According to optB86b-vdW, a neutral La vacancy (VLa) (3-fold site) in La8Ge5Sb in I-4 (vs. pure elements, 28 atoms/cell) (remark: doubtful: it includes the strain energy of another functional's geometry) has an E_form of 2.9 eV.

At the r2SCAN level, Hf3Co34Ga33 in P4/m shows a calculated E_g of 0.0 eV.